Simulation summary

Within rev-vdW-DF2, ordered Rb2PdAs1.5P0.5 (Pm) is found to have a volume of the conventional unit cell (10 atoms) of 301.5 Å³.
U2Hf (P6/mmm) was studied in DFT (r2SCAN), where its volume of the conventional unit cell equals 62.67 Å³ and its number of atoms in the cell equals 3.
Y2Ir (Pnma) was studied in DFT (r2SCAN), where its volume of the conventional unit cell (12 atoms) equals 293.8 Å³.
AuAlO2 (P4/mmm) was studied in PBE+D3(BJ), where its volume of the conventional unit cell equals 50.37 Å³ and its number of atoms in the cell equals 4.
Within DFT (r2SCAN), ordered Mg0.5Hg0.5BeTe2 (R3m) is found to have a volume of the conventional unit cell (hexagonal axes, 24 atoms) of 680.1 Å³.
Within EAM (force field), Co (I4/mmm) (remark: doubtful) is found to have a volume of the conventional unit cell of 22.22 Å³ and a number of atoms in the cell of 2.
Within DFT (r2SCAN), UAuSb2 (P4/nmm) is found to have a volume of the conventional unit cell of 197.8 Å³ and a number of atoms in the cell of 8.
Within DFT-PBEsol, FrRbSe3S (Cm) is found to have a volume of the conventional unit cell (12 atoms) of 389.5 Å³.
L10 FePt (P4/mmm) was studied in MEAM (force field), where its volume of the conventional unit cell (Z = 1) equals 26.67 Å³.
Cs2CAs2 (I4/mmm) was studied in DFT-PBEsol (remark: doubtful), where its volume of the conventional unit cell (10 atoms) equals 518.4 Å³.
Within optB88-vdW, K2EuGeSe5 (P21/c) is found to have a volume of the conventional unit cell of 1042 Å³, a number of atoms in the cell of 36 and a volume per atom of 28.94 Å³.
Within rev-vdW-DF2, Ge2Si3C5 (R3m) is found to have a volume of the conventional unit cell (hexagonal axes) of 360.5 Å³ and a number of formula units Z of 3.
rock-salt SrTe (Fm-3m) was studied in r2SCAN+rVV10, where its volume of the conventional unit cell equals 296.2 Å³, its number of formula units Z equals 4 and its volume per atom equals 37.03 Å³.
ZrNiCuAl (P-3m1) was studied in PET-OMat-S (machine-learned potential), where its volume of the conventional unit cell (Z = 2) equals 120.6 Å³.
Within DFT (r2SCAN), Ga4AlN4Sb (R3m) is found to have a volume of the conventional unit cell (hexagonal axes, 30 atoms) of 430.0 Å³ and a volume per atom of 14.33 Å³.
Within DFT-PBEsol, Mn4FePd3 (Pmmm) is found to have a volume of the conventional unit cell of 108.7 Å³ and a number of formula units Z of 1.
Within r2SCAN+U, Ruddlesden–Popper Sr4Cr3O10 is found to have a volume of the conventional unit cell (34 atoms) of 405.6 Å³.
Within DFT (r2SCAN), Cu2ZnTcO6 (P-1) is found to have a volume of the conventional unit cell of 212.6 Å³ and a number of formula units Z of 2.
Within PET-OMat-S (machine-learned potential), Ti2GaB3 (Imm2) is found to have a volume of the conventional unit cell (12 atoms) of 126.4 Å³.
MgSnAsP (I212121) was studied in r2SCAN+rVV10, where its volume of the conventional unit cell (Z = 4) equals 416.3 Å³ and its volume per atom equals 26.02 Å³.
Ta2Nb2W4B3C (Cm) was studied in DFT (r2SCAN), where its volume of the conventional unit cell equals 325.7 Å³ and its number of formula units Z equals 2.
Bi3S4Cl (P21/m) was studied in DFT (r2SCAN), where its volume of the conventional unit cell equals 528.5 Å³, its number of formula units Z equals 2 and its volume per atom equals 33.03 Å³.
IrGe (P213) was studied in hybrid DFT (HSE06), where its volume of the conventional unit cell equals 114.6 Å³, its number of atoms in the cell equals 8 and its volume per atom equals 14.33 Å³.
WCo (R-3m) was studied in DFT (r2SCAN), where its volume of the conventional unit cell (hexagonal axes) equals 82.42 Å³ and its number of atoms in the cell equals 6.
Within r2SCAN+rVV10, CoIr3Sb4Te4 (R3) is found to have a volume of the conventional unit cell (hexagonal axes) of 778.4 Å³ and a number of formula units Z of 3.
Within DFT-PBEsol, CaO2 (Cmcm) is found to have a volume of the conventional unit cell of 166.3 Å³, a number of formula units Z of 4 and a volume per atom of 13.85 Å³.
In4BP5 (R3m) was studied in DFT (LDA), where its volume of the conventional unit cell (hexagonal axes) equals 672.0 Å³ and its number of formula units Z equals 3.
Within LAK, CoMg (Pm-3m) is found to have a volume of the conventional unit cell of 32.69 Å³, a number of formula units Z of 1 and a volume per atom of 16.35 Å³.
Within DFT (r2SCAN), TiHfCN (P3m1) is found to have a volume of the conventional unit cell of 44.05 Å³ and a number of atoms in the cell of 4.
Pb3MoO6 (C2/m) was studied in DFT-PBEsol, where its volume of the conventional unit cell (Z = 2) equals 302.7 Å³.
Y2SeCl2 (R-3m) was studied in r2SCAN+rVV10, where its volume of the conventional unit cell (hexagonal axes, Z = 3) equals 376.2 Å³.
BaSr2SnO (P4/mmm) was studied in MACE-MPA-0 (machine-learned potential), where its volume of the conventional unit cell equals 148.2 Å³ and its number of atoms in the cell equals 5.